Formula & Symmetry & Theory & Result \\
\hline
Br6InK2Li & P21/c, No. 14 & r2SCAN+rVV10 & mean atoms-in-molecules (AIM) basin volume for K 21.4 Å³; mean atoms-in-molecules (AIM) basin volume for Li 4.0 Å³; mean atoms-in-molecules (AIM) basin volume for In 15.1 Å³; mean atoms-in-molecules (AIM) basin volume for Br 38.1 Å³ \\
AlPd4Sr4 & P42/n, No. 86 & r²SCAN & mean atoms-in-molecules (AIM) basin volume for Sr 21.9 Å³; mean atoms-in-molecules (AIM) basin volume for Pd 36.3 Å³; mean atoms-in-molecules (AIM) basin volume for Al 11.1 Å³ \\
La2Mg & I4/mmm & r²SCAN & mean atoms-in-molecules (AIM) basin volume for La 35.5 Å³; mean atoms-in-molecules (AIM) basin volume for Mg 30.6 Å³ \\
Co4MgZr3 & R-3m, No. 166 & r²SCAN & mean atoms-in-molecules (AIM) basin volume for Mg 5.5 Å³; mean atoms-in-molecules (AIM) basin volume for Zr 14.2 Å³; mean atoms-in-molecules (AIM) basin volume for Co 19.4 Å³ \\
PdPt2Pu & P4/mmm, No. 123 & r²SCAN & mean atoms-in-molecules (AIM) basin volume for Pu 16.7 Å³; mean atoms-in-molecules (AIM) basin volume for Pd 16.1 Å³; mean atoms-in-molecules (AIM) basin volume for Pt 18.9 Å³ \\
Pd12InBi3 & P4/mmm & r²SCAN & mean atoms-in-molecules (AIM) basin volume for Pd 16.6 Å³; mean atoms-in-molecules (AIM) basin volume for In 14.9 Å³; mean atoms-in-molecules (AIM) basin volume for Bi 18.7 Å³ \\
Cu8Pt2Rh & C2/m, No. 12 & r²SCAN & mean atoms-in-molecules (AIM) basin volume for Rh 15.7 Å³; mean atoms-in-molecules (AIM) basin volume for Pt 17.1 Å³; mean atoms-in-molecules (AIM) basin volume for Cu 10.9 Å³ \\
Fr2AgCmCl6 & Fm-3m & r2SCAN+rVV10 & mean atoms-in-molecules (AIM) basin volume for Fr 42.7 Å³; mean atoms-in-molecules (AIM) basin volume for Ag 18.6 Å³; average Bader volume of Cm 18.7 Å³; mean atoms-in-molecules (AIM) basin volume for Cl 31.7 Å³ \\
RhSe3Y4 & Cmmm, No. 65 & r²SCAN & mean atoms-in-molecules (AIM) basin volume for Y 16.0 Å³; mean atoms-in-molecules (AIM) basin volume for Rh 33.3 Å³; mean atoms-in-molecules (AIM) basin volume for Se 32.4 Å³ \\
CoIr & Pmmn, No. 59 & r²SCAN & mean atoms-in-molecules (AIM) basin volume for Co 10.3 Å³; mean atoms-in-molecules (AIM) basin volume for Ir 15.3 Å³ \\
Ba4Ir3O10 & P21/c, No. 14 & r²SCAN & mean atoms-in-molecules (AIM) basin volume for Ba 22.9 Å³; mean atoms-in-molecules (AIM) basin volume for Ir 11.9 Å³; mean atoms-in-molecules (AIM) basin volume for O 12.8 Å³ \\
C10H10Cl6N2Os & Ibam, No. 72 & r2SCAN+rVV10 & mean atoms-in-molecules (AIM) basin volume for N 13.4 Å³; mean atoms-in-molecules (AIM) basin volume for H 4.5 Å³; mean atoms-in-molecules (AIM) basin volume for Os 13.6 Å³; mean atoms-in-molecules (AIM) basin volume for C 10.3 Å³; mean atoms-in-molecules (AIM) basin volume for Cl 27.9 Å³ \\
Ag3GeO4 & P-43n, No. 218 & r²SCAN & mean atoms-in-molecules (AIM) basin volume for Ag 17.3 Å³; mean atoms-in-molecules (AIM) basin volume for Ge 7.8 Å³; mean atoms-in-molecules (AIM) basin volume for O 12.4 Å³ \\
CrMgO6Y2 & P-1, No. 2 & r2SCAN+U & mean atoms-in-molecules (AIM) basin volume for Y 12.5 Å³; mean atoms-in-molecules (AIM) basin volume for Mg 4.3 Å³; mean atoms-in-molecules (AIM) basin volume for Cr 6.5 Å³; mean atoms-in-molecules (AIM) basin volume for O 12.4 Å³ \\
AgAu4Si3Sr2 & P-4m2, No. 115 & r²SCAN & mean atoms-in-molecules (AIM) basin volume for Sr 18.2 Å³; mean atoms-in-molecules (AIM) basin volume for Ag 19.2 Å³; mean atoms-in-molecules (AIM) basin volume for Au 25.1 Å³; mean atoms-in-molecules (AIM) basin volume for Si 17.0 Å³ \\
AuLa4NaO8 & Cmmm, No. 65 & r²SCAN & mean atoms-in-molecules (AIM) basin volume for Na 8.2 Å³; mean atoms-in-molecules (AIM) basin volume for La 18.5 Å³; mean atoms-in-molecules (AIM) basin volume for Au 18.1 Å³; mean atoms-in-molecules (AIM) basin volume for O 14.0 Å³ \\
AgIn5Zr6 & Cmmm, No. 65 & r²SCAN & mean atoms-in-molecules (AIM) basin volume for Zr 18.1 Å³; mean atoms-in-molecules (AIM) basin volume for Ag 23.5 Å³; mean atoms-in-molecules (AIM) basin volume for In 25.3 Å³ \\
F3Xe & P21/c, No. 14 & r2SCAN+rVV10 & mean atoms-in-molecules (AIM) basin volume for Xe 24.8 Å³; mean atoms-in-molecules (AIM) basin volume for F 15.3 Å³ \\
Mo2NaO8Ru & C2/m, No. 12 & r2SCAN+U & mean atoms-in-molecules (AIM) basin volume for Na 8.6 Å³; mean atoms-in-molecules (AIM) basin volume for Ru 11.5 Å³; mean atoms-in-molecules (AIM) basin volume for Mo 11.5 Å³; mean atoms-in-molecules (AIM) basin volume for O 16.5 Å³ \\
NbPd2Pt & Pmmn, No. 59 & r²SCAN & mean atoms-in-molecules (AIM) basin volume for Nb 12.4 Å³; mean atoms-in-molecules (AIM) basin volume for Pd 15.6 Å³; mean atoms-in-molecules (AIM) basin volume for Pt 18.2 Å³ \\
Fe7Mn2 & P-3m1, No. 164 & r²SCAN & mean atoms-in-molecules (AIM) basin volume for Mn 11.9 Å³; mean atoms-in-molecules (AIM) basin volume for Fe 12.7 Å³ \\
CuF12Pt2 & P-1, No. 2 & r2SCAN+U+rVV10 & mean atoms-in-molecules (AIM) basin volume for Cu 8.4 Å³; mean atoms-in-molecules (AIM) basin volume for Pt 11.2 Å³; mean atoms-in-molecules (AIM) basin volume for F 12.7 Å³ \\
ZrIr5Al4 & P4/mmm & r²SCAN & mean atoms-in-molecules (AIM) basin volume for Zr 12.5 Å³; mean atoms-in-molecules (AIM) basin volume for Ir 22.6 Å³; mean atoms-in-molecules (AIM) basin volume for Al 4.2 Å³ \\
Ni3PtGa2 & Cmmm & r²SCAN & mean atoms-in-molecules (AIM) basin volume for Ni 11.3 Å³; mean atoms-in-molecules (AIM) basin volume for Pt 17.5 Å³; mean atoms-in-molecules (AIM) basin volume for Ga 11.4 Å³ \\
Hf3N6NbZr2 & C2/m, No. 12 & r²SCAN & mean atoms-in-molecules (AIM) basin volume for Hf 10.6 Å³; mean atoms-in-molecules (AIM) basin volume for Zr 11.4 Å³; mean atoms-in-molecules (AIM) basin volume for Nb 13.2 Å³; mean atoms-in-molecules (AIM) basin volume for N 12.0 Å³ \\
ScSn & I41/amd, No. 141 & r²SCAN & mean atoms-in-molecules (AIM) basin volume for Sc 12.9 Å³; mean atoms-in-molecules (AIM) basin volume for Sn 32.5 Å³ \\
BeBr6Na4 & Cc, No. 9 & r2SCAN+rVV10 & mean atoms-in-molecules (AIM) basin volume for Na 10.3 Å³; mean atoms-in-molecules (AIM) basin volume for Be 2.1 Å³; mean atoms-in-molecules (AIM) basin volume for Br 45.7 Å³ \\
IrLa6Rh2Ru & R3, No. 146 & r²SCAN & mean atoms-in-molecules (AIM) basin volume for La 27.6 Å³; mean atoms-in-molecules (AIM) basin volume for Ru 31.7 Å³; mean atoms-in-molecules (AIM) basin volume for Rh 31.3 Å³; mean atoms-in-molecules (AIM) basin volume for Ir 33.7 Å³ \\
Cr2Ta & Fd-3m, No. 227 & r²SCAN & mean atoms-in-molecules (AIM) basin volume for Ta 15.3 Å³; mean atoms-in-molecules (AIM) basin volume for Cr 12.8 Å³ \\
Li3La2CeS6 & C2/m & r²SCAN & mean atoms-in-molecules (AIM) basin volume for Li 4.2 Å³; mean atoms-in-molecules (AIM) basin volume for La 20.8 Å³; mean atoms-in-molecules (AIM) basin volume for Ce 20.0 Å³; mean atoms-in-molecules (AIM) basin volume for S 33.7 Å³ \\
CeCl6Cs2Na & Fm-3m, No. 225 & r2SCAN+U & mean atoms-in-molecules (AIM) basin volume for Cs 41.2 Å³; mean atoms-in-molecules (AIM) basin volume for Na 8.8 Å³; mean atoms-in-molecules (AIM) basin volume for Ce 19.5 Å³; mean atoms-in-molecules (AIM) basin volume for Cl 36.1 Å³ \\
C10H10O4S2 & P-1, No. 2 & r2SCAN+rVV10 & mean atoms-in-molecules (AIM) basin volume for C 9.0 Å³; mean atoms-in-molecules (AIM) basin volume for H 4.7 Å³; mean atoms-in-molecules (AIM) basin volume for O 16.3 Å³; mean atoms-in-molecules (AIM) basin volume for S 23.5 Å³ \\